1. PoTe (P3221): r2SCAN+rVV10 cell volume 214.6 Å³, number of formula units Z 3
2. NaBiW2O8 (C2/m): r2SCAN unit-cell volume (48 atoms) 644.1 Å³